First-principles data

With DFT (r2SCAN), we obtain for cubic MgPd2Li (Fm-3m, #225) a volume of the unit cell of 231.9 Å³, a number of atoms in the cell of 16 and a volume per atom of 14.50 Å³.

Calculations on orthorhombic perovskite GaGdO3 with DFT (r2SCAN) yield a volume of the unit cell of 224.4 Å³, a number of formula units Z of 4 and a volume per atom of 11.22 Å³.

Calculations on monoclinic InTlTe (C2/m, #12) with DFT (PBEsol) yield a volume of the unit cell (Z = 4) of 381.2 Å³.

Calculations on monoclinic Sn7GeAs8Se8 (P2, #3) with rVV10 yield a volume of the unit cell of 714.5 Å³ and a number of formula units Z of 1.